Calculated properties

| Compound | Space group | Theory | Unit-cell volume [Å³] | Number of formula units Z |
|---|---|---|---|---|
| LiTi2Ta3N6 | P63/mcm | DFT (r2SCAN) | 235.2 | 2 |